Crystal	Space group	Theory	Remark	Energy relative to the composition-weighted average of BaAg$_{2}$SiSe$_{4}$ and BaAg$_{2}$SiS$_{4}$ in their I$\bar{4}$2m forms [meV/atom]
BaAg2SiSe2S2	Fmm2	DFT (r2SCAN)	doubtful: the cell and its end members may not have kept one structure	6.079